Computed values

V$_{6}$Bi$_{3}$Sb in #160 was studied in LDA, where its unit cell volume (hexagonal axes) equals 532.9 Å³ and its number of atoms in the cell equals 30. Within GGA-PBEsol, SnCdZn$_{6}$Se$_{8}$ in #111 is found to have a cell volume V (Z = 1) of 395.0 Å³. Within BEEF-vdW, Mg3SSe2 in Immm is found to have a conventional cell volume of 240.4 Å³ and a number of atoms in the cell of 12. HfTi$_{4}$Fe$_{5}$ in #123 was studied in r²SCAN, where its unit-cell volume equals 132.0 Å³, its number of formula units Z equals 1 and its volume per atom equals 13.20 Å³. Within vdW-DF3-opt2, Cd$_{3}$SeTe$_{2}$ in #164 is found to have a unit cell volume (Z = 1) of 156.2 Å³ and a volume per atom of 26.03 Å³. Within HSE12s, Mn$_{5}$CoIn$_{6}$ in #71 (remark: doubtful) is found to have a volume of the unit cell (Z = 2) of 553.1 Å³. Within non-SCC DFTB (tight binding), α-quartz SiO$_{2}$ in #154 is found to have a conventional cell volume of 110.6 Å³, a number of formula units Z of 3 and a volume per atom of 12.29 Å³. Co2Al3 in I4/mmm was studied in r²SCAN, where its unit cell volume (Z = 2) equals 121.9 Å³ and its volume per atom equals 12.19 Å³.